Computed values

Compound & Space group & Case & Method & Remark & Result \\
\hline
Ti$_5$Si$_3$(10-10) [P6$_3$/mcm] deposited on BaSnO$_3$(110) [Pm-3m] & - & - & r2SCAN+rVV10 & this method failed a lab check: work of separation & work of separation (WoS) 4.54 J m-2 \\
Zr$_8$FeGa$_2$ & C2/m & - & DFT-r2SCAN & - & ρ × λ (worst axis) 31.0 ×10⁻¹⁶ Ω m²; spin polarization of the current -3 % \\
Li4HF3 & Pm-3m & +1.5% uniaxial strain along [111] & DFT-HSE06 & - & a-axis length 4.028 Å; crystal density 2.180 g/cm³; mean NN distance 2.014 Å; min. Li–1NN distance 2.014 Å; first-shell Li bond distance (max.) 2.014 Å; average lateral strain -0.172 % \\
Ru$_2$O$_5$ & C2/c & - & DFT-r2SCAN & - & stabilization energy of the lowest collinear or noncollinear state relative to the ferromagnet 105 meV per magnetic atom \\
CoSbAs & Pmn2$_1$ & - & DFT-r2SCAN & - & ΔH$_f$ -0.15 eV per atom \\
YRh & P63/mmc & - & DFT-r2SCAN & - & wavenumber of the lowest-lying optical phonon at the Brillouin zone centre (negative if imaginary) 115.7 1/cm; 300 K lattice-scattering resistivity in the basal plane 22.48 μΩ cm; 300 K lattice-scattering resistivity along c 18.62 μΩ cm; dimensionless electron–phonon coupling λ$_{el}$-ph 0.235; electron mean free path λ (300 K) 10.18 nm \\
Ca4Cu3Ga & Pmm2 & - & DFT-r2SCAN & - & shortest Cu–Cu distance 2.44 Å; shortest Cu–Ga bond length 2.48 Å; shortest Ca–Cu bond length 2.99 Å; shortest Ca–Ga bond length 3.09 Å \\
cubic germanium(II) selenide & - & p-type carriers & r2SCAN + spin-orbit coupling & The undoped crystal's own electrons and holes change the coefficient by 10 μV/K or more up to 10¹⁸ per cm³ at 300 K, up to 10¹⁹ at 600 K and up to 10¹⁹ at 900 K, and the second set's often at heavier doping and lower temperature too. Those values hang on the gap, and on giving electrons and holes the same relaxation time. r2SCAN usually makes a gap too narrow. HSE06 gives these bands a gap of 0.14 eV & (PF/τ)_max (300 K, abs(S) ≥ 100 μV/K) 3.1 ×10¹⁰ W/(m K² s) \\
Sr2Hf7O16 & R-3 & - & DFT-r2SCAN & - & modulus of elasticity in shear 98 GPa; Young's modulus (Y) 252 GPa \\
Ag$_2$ZnGa & P4/mmm & - & DFT-r2SCAN & - & orbital-resolved DOS at E$_F$ for Ag 4d (eV⁻¹ per Ag atom) 0.039; orbital-resolved DOS at E$_F$ for Zn 3d (eV⁻¹ per Zn atom) 0.004; orbital-resolved DOS at E$_F$ for Ga 4s (eV⁻¹ per Ga atom) 0.13; orbital-resolved DOS at E$_F$ for Ga 4p (eV⁻¹ per Ga atom) 0.33 \\
amorphous Ge–Sb–S (18 at.% Ge, 24 at.% Sb and 58 at.% S) & - & - & r2SCAN+rVV10 & a learned potential made the glass & volumetric mass density 3.66 g/cm³ \\
Na$_3$Fe(PO$_4$)$_2$ & C2/c & - & r2SCAN+U & - & occupation n_3d per Fe atom 5.6; DOS-weighted average of E − E$_{VBM}$ over occupied Fe 3d states -5.76 eV; occupation n_3p per P atom 1.1; DOS-weighted average of E − E$_{VBM}$ over occupied P 3p states -4.78 eV; occupation n_2p per O atom 5.1; DOS-weighted average of E − E$_{VBM}$ over occupied O 2p states -2.55 eV \\